Computed values

Task: estimate the HSE06 + spin-orbit coupling result for valence-band holes in monoclinic Bi4Te5Se (#12).
Answer: Seebeck coefficient at 600 K (doping 1e+18 per cm³) -31 μV/K, Seebeck coefficient at 600 K (doping 1e+19 per cm³) -31 μV/K, Seebeck coefficient at 600 K (doping 1e+20 per cm³) -23 μV/K and Seebeck coefficient at 600 K (doping 1e+21 per cm³) 38 μV/K